| compound | symmetry | theory | net moment without 4f moments [μB per formula unit] |
|---|---|---|---|
| Ba2PrOsO6 | Fm-3m, #225 | r²SCAN | 0.00 |